First-principles data

Q: What does HISS give for RuNb3 (P4/mmm)?
A: The N(E) within ~0.4 eV of E_F is 0.432 states/eV per atom.

Task: estimate the DFT (r2SCAN) result for TiAc2N3H (Immm).
Answer: c-axis hole mass m_h,c 0.46 m0, hole mass along the b-axis 0.55 m0 and a-axis hole effective mass 1.3 m0

Task: estimate the DFT (PBEsol) result for Hg2CaBaGe2 (P-6m2) (superlattice period 2 + 2) (remark: doubtful).
Answer: N(E) within ~0.4 eV of E_F 0.288 states/eV per atom

Q: What does PET-OMat-S (machine-learned potential) give for Al2ZnZr (P4/mmm)?
A: The minimum optical phonon frequency ω_min at the Γ point (imaginary modes negative) is 135.2 cm-1.

Q: What does r²SCAN with HSE06 band edges give for CrB2 on α-Ga2O3(0001) (remark: this method failed its lab check)?
A: The E_c − E_F at the interface is 0.74 eV and the E_F − E_v at the interface is 3.88 eV.

Q: What does hybrid DFT (HSE06) give for HgF2 (mercuric fluoride) (P42/mnm)?
A: The formation energy is -1.5 eV per atom.
Experiment gives HgF2 (Fm-3m) a formation enthalpy of -405 kJ/mol (298 K).

Q: What does r²SCAN+U give for Ni2LaSr3O8 (Amm2)?
A: The occupation n_5d per La atom is 1.2, the normalized first moment of the occupied La 5d projected density of states about E_F is -2.50 eV, the occupation n_4f per La atom is 0.2, the normalized first moment of the occupied La 4f projected density of states about E_F is -1.73 eV, the occupation n_3d per Ni atom is 8.0 and the normalized first moment of the occupied Ni 3d projected density of states about E_F is -3.75 eV.

Task: estimate the DFT (r2SCAN) result for a substitutional vanadium impurity at the zirconium site in a-Zr–Si–O (16.7 at.% Zr, 16.7 at.% Si and 66.7 at.% O) (averaged across sites, E_F - E_VBM = 0 eV, reservoirs: bcc V metal and ω-Zr metal) (remark: the same calculation in HSE06 failed its lab check; a learned potential made the glass).
Answer: E_f (q = +1) 2.14 eV, E_f (q = 0) 3.68 eV, E_f (q = -1) 6.37 eV and E_f (q = -2) 10.51 eV